{"compound": "Al4As4GaSb", "space_group": "Imm2", "method": "DFT-r2SCAN", "unit cell volume [Å³]": 482.2, "number of formula units Z": 2, "volume per atom [Å³]": 24.11}
{"compound": "Ga2Hf9MgSb4", "space_group": "I-42m", "method": "r²SCAN+rVV10", "conventional cell volume (32 atoms) [Å³]": 648.6}
{"compound": "CrKLaO6Ru", "space_group": "F-43m", "method": "DFT-r2SCAN", "conventional cell volume [Å³]": 465.6, "number of atoms in the cell": 40}
{"compound": "C3Ge2Si2Sn", "space_group": "P1", "method": "N12", "unit-cell volume [Å³]": 111.2, "number of formula units Z": 1}
{"compound": "BaLaSe4Sr2", "space_group": "P2/m", "method": "r²SCAN+rVV10", "cell volume V [Å³]": 247.0, "number of formula units Z": 1}
{"compound": "ordered In0.5Ga0.5Sb", "space_group": "P3m1", "method": "revPBE+D3(BJ)", "unit cell volume (4 atoms) [Å³]": 125.4}
{"compound": "Pb7Mn2Si6O21", "space_group": "R3c", "method": "DFT-r2SCAN", "cell volume (hexagonal axes) [Å³]": 3123, "number of formula units Z": 6, "volume per atom [Å³]": 14.46}
{"compound": "scheelite-type GdO4V", "method": "DFT-r2SCAN", "cell volume [Å³]": 292.3, "number of formula units Z": 4}